{"formula": "TlIn2IO8", "sg": "Cmmm, #65", "xc": "r²SCAN", "electron effective mass for density of states calculations [m_e]": 0.19, "effective density of states in the conduction band at 300 K [per cm³]": 2.1e+18, "splitting between the lowest and second-lowest conduction bands [eV]": 3.42, "valence-band hole effective mass [m_e]": 1.5, "hole DOS effective mass [m_e]": 4.3, "hole effective density of states (Nv) at 300 K [per cm³]": 2.2e+20}
{"formula": "K2PbNp3S8", "sg": "R3m", "xc": "r2SCAN+rVV10", "electron effective mass for density of states calculations [m_e]": 7.5, "effective density of states in the conduction band at 300 K [per cm³]": 5.1e+20, "energy distance to the next-lowest conduction band with the same spin orientation [eV]": 0.02, "valence-band hole effective mass [m_e]": 18, "hole DOS effective mass [m_e]": 7.5, "hole effective density of states (Nv) at 300 K [per cm³]": 5.2e+20}
{"formula": "La4O4Se2S", "sg": "Amm2", "xc": "r²SCAN", "electron effective mass for density of states calculations [m_e]": 0.84, "effective density of states in the conduction band at 300 K [per cm³]": 1.9e+19, "splitting between the lowest and second-lowest conduction bands [eV]": 1.09, "valence-band hole effective mass [m_e]": 1.2, "hole DOS effective mass [m_e]": 1.7, "hole effective density of states (Nv) at 300 K [per cm³]": 5.7e+19}
{"formula": "BaSeO3", "sg": "P21/m, #11", "xc": "r²SCAN", "electron effective mass for density of states calculations [m_e]": 2.2, "effective density of states in the conduction band at 300 K [per cm³]": 8.2e+19, "splitting between the lowest and second-lowest conduction bands [eV]": 0.19, "valence-band hole effective mass [m_e]": 2.3, "hole DOS effective mass [m_e]": 3.8, "hole effective density of states (Nv) at 300 K [per cm³]": 1.9e+20}
{"formula": "GaAsO4", "sg": "Cmcm, #63", "xc": "r²SCAN", "electron effective mass for density of states calculations [m_e]": 0.33, "effective density of states in the conduction band at 300 K [per cm³]": 4.7e+18, "splitting between the lowest and second-lowest conduction bands [eV]": 2.69, "valence-band hole effective mass [m_e]": 2.0, "hole DOS effective mass [m_e]": 3.0, "hole effective density of states (Nv) at 300 K [per cm³]": 1.3e+20}
{"formula": "BaPb3Ti4O12", "sg": "Pmm2", "xc": "r²SCAN", "electron effective mass for density of states calculations [m_e]": 2.8, "effective density of states in the conduction band at 300 K [per cm³]": 1.1e+20, "splitting between the lowest and second-lowest conduction bands [eV]": 0.37, "valence-band hole effective mass [m_e]": 0.94, "hole DOS effective mass [m_e]": 1.1, "hole effective density of states (Nv) at 300 K [per cm³]": 3e+19}
{"formula": "neodymium thulium sulfide NdTmS3", "sg": "P21/m, #11", "xc": "r²SCAN", "electron effective mass for density of states calculations [m_e]": 0.45, "effective density of states in the conduction band at 300 K [per cm³]": 7.5e+18, "splitting between the lowest and second-lowest conduction bands [eV]": 0.21, "valence-band hole effective mass [m_e]": 0.79, "hole DOS effective mass [m_e]": 0.83, "hole effective density of states (Nv) at 300 K [per cm³]": 1.9e+19}
{"formula": "francium nickel iron fluoride FrNiFeF6", "sg": "Imma, #74", "xc": "r2SCAN+U", "electron effective mass for density of states calculations [m_e]": 9.6, "effective density of states in the conduction band at 300 K [per cm³]": 7.5e+20, "energy distance to the next-lowest conduction band with the same spin orientation [eV]": 0.01, "spin splitting between the conduction band edges [eV]": 2.46, "valence-band hole effective mass [m_e]": 3.0, "hole DOS effective mass [m_e]": 3.3}
{"formula": "C13H13ClN2O", "sg": "P-1, #2", "xc": "r2SCAN+rVV10", "electron effective mass for density of states calculations [m_e]": 4.3, "effective density of states in the conduction band at 300 K [per cm³]": 2.2e+20, "splitting between the lowest and second-lowest conduction bands [eV]": 0.31, "valence-band hole effective mass [m_e]": 4.9, "hole DOS effective mass [m_e]": 4.6, "hole effective density of states (Nv) at 300 K [per cm³]": 2.4e+20}
{"formula": "KLiTlBi intermetallic", "sg": "R3m, #160", "xc": "r2SCAN+rVV10", "electron effective mass for density of states calculations [m_e]": 0.90, "effective density of states in the conduction band at 300 K [per cm³]": 2.1e+19, "splitting between the lowest and second-lowest conduction bands [eV]": 1.68, "valence-band hole effective mass [m_e]": 0.40, "hole DOS effective mass [m_e]": 1.3, "hole effective density of states (Nv) at 300 K [per cm³]": 3.9e+19}
{"formula": "magnesium tantalum oxide Mg3Ta2O8", "sg": "C2/c, #15", "xc": "r²SCAN", "electron effective mass for density of states calculations [m_e]": 12, "effective density of states in the conduction band at 300 K [per cm³]": 1e+21, "splitting between the lowest and second-lowest conduction bands [eV]": 0.00, "valence-band hole effective mass [m_e]": 4.7, "hole DOS effective mass [m_e]": 7.0, "hole effective density of states (Nv) at 300 K [per cm³]": 4.6e+20}
{"formula": "LaGdH2Cl4", "sg": "P-6m2, #187", "xc": "r2SCAN+rVV10", "electron effective mass for density of states calculations [m_e]": 36, "effective density of states in the conduction band at 300 K [per cm³]": 5.3e+21, "energy distance to the next-lowest conduction band with the same spin orientation [eV]": 0.00, "valence-band hole effective mass [m_e]": 6.4, "hole DOS effective mass [m_e]": 8.4, "hole effective density of states (Nv) at 300 K [per cm³]": 6.1e+20}
{"formula": "NaCa2AtO6", "sg": "P21/c, #14", "xc": "r²SCAN", "electron effective mass for density of states calculations [m_e]": 0.91, "effective density of states in the conduction band at 300 K [per cm³]": 2.2e+19, "splitting between the lowest and second-lowest conduction bands [eV]": 0.27, "valence-band hole effective mass [m_e]": 18, "hole DOS effective mass [m_e]": 16, "hole effective density of states (Nv) at 300 K [per cm³]": 1.6e+21}
{"formula": "Cs2TcOF5", "sg": "I4mm, #107", "xc": "r²SCAN", "electron effective mass for density of states calculations [m_e]": 4.0, "effective density of states in the conduction band at 300 K [per cm³]": 2e+20, "energy distance to the next-lowest conduction band with the same spin orientation [eV]": 2.59, "spin splitting between the conduction band edges [eV]": 0.77, "valence-band hole effective mass [m_e]": 16, "hole DOS effective mass [m_e]": 11}
{"formula": "bismuth molybdenum oxide Bi2Mo3O12", "sg": "C2/c, #15", "xc": "r²SCAN", "electron effective mass for density of states calculations [m_e]": 7.4, "effective density of states in the conduction band at 300 K [per cm³]": 5.1e+20, "splitting between the lowest and second-lowest conduction bands [eV]": 0.00, "valence-band hole effective mass [m_e]": 1.5, "hole DOS effective mass [m_e]": 1.6, "hole effective density of states (Nv) at 300 K [per cm³]": 5.3e+19}
{"formula": "Ba5In2P6", "sg": "Pbam", "xc": "r2SCAN+rVV10", "electron effective mass for density of states calculations [m_e]": 0.98, "effective density of states in the conduction band at 300 K [per cm³]": 2.4e+19, "splitting between the lowest and second-lowest conduction bands [eV]": 0.00, "valence-band hole effective mass [m_e]": 0.86, "hole DOS effective mass [m_e]": 2.3, "hole effective density of states (Nv) at 300 K [per cm³]": 8.8e+19}